DFT results

Cu2GeSeS2 (space group #44) by HSE06 + spin-orbit coupling => electron effective mass along the lightest direction 0.14 m_0, largest principal electron effective mass 0.35 m_0, electron effective mass for density of states calculations 0.23 m_0, 300 K effective density of conduction-band states NC 2.7e+18 per cm³, hole effective mass 0.52 m_0, hole effective mass along the lightest direction 0.24 m_0
Sr3NiIrO6 (space group #167) by HSE => electron effective mass along the lightest direction 9.6 m_0, largest principal electron effective mass 13 m_0, electron effective mass for density of states calculations 7.0 m_0, 300 K effective density of conduction-band states NC 4.7e+20 per cm³, hole effective mass 2.1 m_0, hole effective mass along the lightest direction 1.2 m_0